Simulation summary

[r2SCAN with spin–orbit coupling] orthorhombic Cu8GeS6: hole-band spin splitting = 7 meV, linear spin-splitting coefficient for holes = 0.19 eV Å, spin splitting of the conduction band = 0.00 meV
[r2SCAN+rVV10] Ca3PN (110)/Ca3GeO (001) interface: work per unit area to separate the interface into two free surfaces = 1.98 J/m^2, shortest film–substrate distance = 2.33 Å, dipole potential step across the interface = -0.75 eV
[AM05] Ti2NbAl2 (Amm2): electronic density of states near the Fermi level (within about 0.2 eV) = 0.884 states/eV per atom
[r2SCAN] CaCu5-type LaNi5 (P6/mmm), (10-11) surface, ending in Ni over Ni and Ni and, on the other side, ending in LaNi2 over Ni: average surface energy = 1.95 J/m^2, azimuthally averaged mean surface stress (tensile > 0) = 1.8 N/m
[HSE06] SeS7 (C2/c, No. 15): calculated band gap = 2.75 eV
[r2SCAN] Rb2UO2F4 (C2/m, No. 12): calculated minimum direct band gap with spin-orbit coupling = 2.65 eV
[r2SCAN+U] Cu2Fe3P6TeO24 (P1, No. 1): magnitude of ms(Cu) with SOC = 0.38 Bohr magnetons, magnitude of ms(Fe) with SOC = 4.02 Bohr magnetons, total spin magnetic moment with spin-orbit coupling = 4.00 μB per formula unit
[r2SCAN+rVV10] mercury tin arsenide HgSn2As2 (R-3m, No. 166): majority-minus-minority spin polarisation of the current = 0.00 %, RMS Fermi velocity vF,rms = 9.87 10⁵ m/s, lowest intraband plasma frequency over all polarization directions = 4.32 eV, ρ0λ = 17.9 10⁻¹⁶ Ω m², ρλ along the best axis = 15.7 10⁻¹⁶ Ω m², ρ0λ along the worst transport axis = 24.7 10⁻¹⁶ Ω m²
[r2SCAN+rVV10] Ta8Ge3C (P422, No. 89): cell volume per atom = 15.7 Å^3/atom
[r2SCAN+rVV10 with HSE06 band edges] h-BN (P63/mmc, No. 194), W incorporated on the B sublattice: full width at half maximum of the emission band at 300 K for hole capture at charge 0 = 0.63 eV
[r2SCAN] PdHfO4 (P21/c): formation energy from the elements = -2.09 eV per atom
[r2SCANh] Na2Ti3Cl8 (R-3m): maximum local magnetic moment = 1.55 Bohr magnetons, spontaneous magnetization = 0.07 T
[PET-OMAD-S (machine-learned potential)] Ru2CuAl6 intermetallic (C2/m, No. 12), at 5 GPa: cell volume per atom = 13.3 Å^3/atom
[r2SCAN+rVV10] Ti2AlC (0001)/monoclinic HfZrO4 (001) [ferroelectric hafnia (100)] interface: shortest film–substrate distance = 2.03 Å, dipole potential step across the interface = 1.03 eV
[EAM (force field)] Fe3CoPd2Ni6 intermetallic (P4mm, No. 99), +0.5% biaxial strain in the (110) plane: strain-induced change in total energy = 0.420 meV atom⁻¹, average in-plane stress (σxx + σyy)/2 (tensile > 0) = 1.135 GPa
[r2SCAN] LaPt5Ge2 (Immm): Fermi-level density of states g(EF) in the presence of SOC = 0.49 per eV per atom